Q: What does SevenNet-l3i5 (machine-learned potential) give for MnFe2PdNi2 (Pmmm) (remark: not the ground state; without LO-TO splitting)?
A: The maximum zone-center phonon frequency (no LO-TO splitting) is 249 1/cm.

Q: What does MEAM (force field) give for B20 PdAl (shear strain of +1.5% between the [110] and [001] directions) (remark: without LO-TO splitting)?
A: The maximum zone-center phonon frequency (no LO-TO splitting) is 313 1/cm.

Q: What does DFT-r2SCAN give for tetragonal strontium bismuth gallium oxide Sr2BiGaO6 (No. 87) (remark: has imaginary modes; without LO-TO splitting)?
A: The maximum zone-center phonon frequency (no LO-TO splitting) is 698 1/cm.

Q: What does DFT-r2SCAN give for hexagonal Ni5Ir intermetallic (No. 189) (remark: without LO-TO splitting)?
A: The maximum zone-center phonon frequency (no LO-TO splitting) is 274 1/cm.

Task: estimate the rVV10 result for orthorhombic ordered ZrS1.5Te0.5 (No. 31) (remark: without LO-TO splitting).
Answer: maximum zone-center phonon frequency (no LO-TO splitting) 305 1/cm

Task: estimate the DFT-HSE06 result for hexagonal BaAuIn intermetallic (No. 187) (remark: without LO-TO splitting).
Answer: maximum zone-center phonon frequency (no LO-TO splitting) 123 1/cm

Q: What does DFT-PBEsol give for hexagonal magnesium zinc selenide MgZn2Se3 (No. 186) (remark: without LO-TO splitting)?
A: The maximum zone-center phonon frequency (no LO-TO splitting) is 331 1/cm.

Q: What does MACE-MPA-0 (machine-learned potential) give for Pb3SSeTe (P3m1) (remark: without LO-TO splitting)?
A: The maximum zone-center phonon frequency (no LO-TO splitting) is 214 1/cm.

Task: estimate the DFT-r2SCAN result for ScCoIr2B2 (Cccm) (remark: without LO-TO splitting).
Answer: maximum zone-center phonon frequency (no LO-TO splitting) 833 1/cm

Task: estimate the r²SCAN+rVV10 result for trigonal ordered In0.5Ga0.5Se0.5S0.5 (No. 164) (remark: without LO-TO splitting).
Answer: maximum zone-center phonon frequency (no LO-TO splitting) 306 1/cm

Task: estimate the DFT-r2SCAN result for Mg2Y3Sc (P4/mmm) (+1.5% uniaxial strain along [100]) (remark: without LO-TO splitting).
Answer: maximum zone-center phonon frequency (no LO-TO splitting) 223 1/cm

Task: estimate the PET-OMat-S (machine-learned potential) result for NaBaAgHfS4 (I-4) (remark: without LO-TO splitting).
Answer: maximum zone-center phonon frequency (no LO-TO splitting) 364 1/cm